{"compound": "Zr2TiPdSi4", "space_group": "Pm", "method": "r²SCAN", "cell volume V (8 atoms) [Å³]": 129.6}
{"compound": "B1-molybdenum mononitride", "space_group": "#225", "method": "r²SCAN", "volume of the conventional unit cell (Z = 4) [Å³]": 81.15}